First-principles data

Compound  Symmetry  Theory  Remark  Result
Heusler Ni2ZrSn  -  rev-vdW-DF2  -  unit cell volume 247.4 Å³; number of formula units Z 4; volume per atom 15.46 Å³
TaZr3CN3  P4mm  HSE06  -  unit cell volume (8 atoms) 93.82 Å³; volume per atom 11.73 Å³
MnRuP  Pnma  r²SCAN  -  unit cell volume 161.9 Å³; number of formula units Z 4; volume per atom 13.49 Å³
Sr4Se3Te  I4/mmm  r²SCAN  -  unit cell volume 523.7 Å³; number of formula units Z 2
Li2CoSnO4  P2/m  PBEsol  -  unit cell volume (8 atoms) 78.42 Å³
Ti4Cr2C3As3  C2/c  r²SCAN  -  unit cell volume 610.6 Å³; number of formula units Z 4; volume per atom 12.72 Å³
K4Ca2Cd2BiSb3  Fmm2  PBEsol  -  unit cell volume 1632 Å³; number of formula units Z 4
HfW3C4  P-43m  PBE  -  unit cell volume (8 atoms) 108.9 Å³
chalcopyrite ZnSiAs2  I-42d  r2SCAN+rVV10  -  unit cell volume (Z = 4) 339.8 Å³
CaFe2ScN3  R3m  r²SCAN  -  unit cell volume (hexagonal axes) 245.7 Å³; number of atoms in the cell 21
LaHfCoSi  P21/m  r²SCAN  -  unit cell volume 329.9 Å³; number of atoms in the cell 16
CoPt  Amm2  PBEsol  -  unit cell volume (Z = 6) 155.7 Å³
Al4PSbAs2  I-4  PBEsol  -  unit cell volume (16 atoms) 379.3 Å³; volume per atom 23.71 Å³
strontianite (strontium carbonate)  -  r²SCAN  -  unit cell volume 258.2 Å³; number of formula units Z 4; volume per atom 12.91 Å³
NaIF4  I4/mcm  r²SCAN  -  unit cell volume (Z = 4) 376.8 Å³
La3Y5Ge3Se5  Cm  PET-OMat-S (machine-learned potential)  -  unit cell volume (Z = 2) 855.4 Å³; volume per atom 26.73 Å³
Sr2PdPt4In3  P-4m2  r²SCAN  -  unit cell volume (10 atoms) 219.2 Å³; volume per atom 21.92 Å³
1T-platinum ditelluride  -  HSE06  -  unit cell volume (3 atoms) 75.25 Å³; volume per atom 25.08 Å³
BaSr2Sc4O9  R-3m  r²SCAN  -  unit cell volume (hexagonal axes) 678.4 Å³; number of atoms in the cell 48
KAlSiS4  I222  r2SCAN+rVV10  -  unit cell volume (14 atoms) 351.4 Å³
La2Ni3MnPb4  P-4m2  r²SCAN  not the ground state  unit cell volume (10 atoms) 224.9 Å³
KBOF3  P-1  r2SCAN+rVV10  -  unit cell volume 168.7 Å³; number of formula units Z 2
K3NaFeCl6  R-3c  r2SCAN+U+rVV10  -  unit cell volume (hexagonal axes, Z = 6) 1674 Å³; volume per atom 25.36 Å³
MgGaAlO4  Imma  PBE  -  unit cell volume (28 atoms) 287.3 Å³
SrBeSi  P63/mmc  PBE  -  unit cell volume (Z = 2) 129.2 Å³; volume per atom 21.54 Å³
Sc3AlN4  Imm2  PBEsol  -  unit cell volume 197.5 Å³; number of formula units Z 2
Sn3Si5Ge8  R3m  PET-OMAD-S (machine-learned potential)  -  unit cell volume (hexagonal axes) 1142 Å³; number of formula units Z 3
BaMgZn  P-62m  r²SCAN  -  unit cell volume 278.8 Å³; number of atoms in the cell 9
CrMnSb2O8  Cmmm  PBEsol  not the ground state  unit cell volume (24 atoms) 261.2 Å³
MoMn2Si  C2/m  PET-OMat-S (machine-learned potential)  -  unit cell volume 96.91 Å³; number of atoms in the cell 8; volume per atom 12.11 Å³
Ca2Ir2GaSi  P4mm  r²SCAN  -  unit cell volume 122.2 Å³; number of formula units Z 1
NaLi5(CO3)3  P1  HSE06  -  unit cell volume 353.5 Å³; number of formula units Z 2; volume per atom 9.820 Å³